Computed values

According to r²SCAN, fcc platinum has a volume of the unit cell (4 atoms) of 61.32 Å³. At the r²SCAN+rVV10 level, cubic PmPdSb [F4̄3m] shows a unit cell volume of 294.6 Å³, a number of formula units Z of 4 and a volume per atom of 24.55 Å³. At the r²SCAN level, orthorhombic LaPd₂Ga [Pnma] shows a unit cell volume (16 atoms) of 317.6 Å³. At the GGA-PBE level, B3 magnesium monoxide shows a unit cell volume (8 atoms) of 98.12 Å³. At the r²SCAN+U+rVV10 level, NiInCl3 [Pnma] shows a cell volume V of 456.0 Å³ and a number of atoms in the cell of 20. According to GAM, tetragonal RuAuSn₄ [P4/mmm] has a cell volume of 146.5 Å³ and a number of formula units Z of 1. At the GGA-PBEsol level, Hf4Si2AsS [P-6m2] shows a cell volume (Z = 1) of 148.8 Å³. According to r²SCAN+rVV10, trigonal Pb₇Bi₄Te₁₁Se₂ [P3̄m1] has a volume of the conventional unit cell of 806.4 Å³ and a number of formula units Z of 1. According to GGA-PBE, rhombohedral Cu₃TeS₃Cl [R3m] has a conventional cell volume (hexagonal axes) of 495.0 Å³, a number of formula units Z of 3 and a volume per atom of 20.62 Å³. According to GGA-PBE, orthorhombic ordered Mo₀.₇₅W₀.₂₅Si₂ [Immm] has a unit cell volume (24 atoms) of 326.5 Å³. At the r²SCAN level, Sr2Cd2As3 [C2/m] shows a unit cell volume (Z = 4) of 743.4 Å³ and a volume per atom of 26.55 Å³. According to r²SCAN+rVV10, hexagonal RbK₄CuAs₂ [P6₃/mmc] has a unit cell volume of 530.9 Å³ and a number of formula units Z of 2. According to r²SCAN, delafossite NdCuO₂ has a unit cell volume (hexagonal axes, Z = 3) of 206.8 Å³. According to GGA-PBEsol, monoclinic MgAu₂Sn [Pm] has a conventional cell volume of 79.09 Å³, a number of formula units Z of 1 and a volume per atom of 19.77 Å³. According to MACE-MPA-0 (machine-learned potential), tetragonal NiFeCo [I4mm] has a conventional cell volume (Z = 2) of 67.70 Å³. At the SevenNet-l3i5 (machine-learned potential) level, tetragonal CaRhPtSi₂ [I4̄m2] shows a unit cell volume of 172.7 Å³ and a number of atoms in the cell of 10. At the r²SCAN level, hexagonal NdMn₆GaSn₅ [P6̄m2] shows a unit cell volume of 252.7 Å³ and a number of formula units Z of 1. According to r²SCAN, monoclinic ordered CuScSi₀.₅Ge₀.₅Se₄ [C2] has a cell volume V (28 atoms) of 724.7 Å³. According to r²SCAN, trigonal magnesium monosulfide (MgS) [P3m1] has a volume of the unit cell of 363.0 Å³ and a number of atoms in the cell of 16. According to MACE-MPA-0 (machine-learned potential), trigonal Rb₂Pb₂Sn₂O₇ [P3̄] has a unit-cell volume (Z = 1) of 297.5 Å³. At the r²SCAN level, rhombohedral Li₄RuH₆ [R3̄c] shows a cell volume (hexagonal axes, Z = 6) of 563.0 Å³. According to r²SCAN, hexagonal LaHg₂ [P6/mmm] has a cell volume of 79.56 Å³ and a number of formula units Z of 1. According to r²SCAN, tetragonal Ce₇ZrO₁₆ [P4/mmm] has a conventional cell volume (24 atoms) of 313.9 Å³ and a volume per atom of 13.08 Å³. At the r²SCAN level, Ca2PdTe [Cmcm] shows a cell volume V of 451.8 Å³ and a number of formula units Z of 4.